{"compound": "Al2Ga3InAs6", "space_group": "P3m1", "method": "r²SCAN", "volume of the conventional unit cell (12 atoms) [Å³]": 284.6}